formula	symmetry	system	functional	result
BaIrMnO6	P312	193Ir Mössbauer resonance	r2SCAN	iridium isomer shift referenced to metallic iridium 0.79 mm/s
half-Heusler NiSbY	-	-	r2SCAN	ρ_calc 7.05 g cm⁻³; formation energy ΔE_cp relative to the most competing phases -57 meV/atom; cohesive energy per atom 4.76 eV atom⁻¹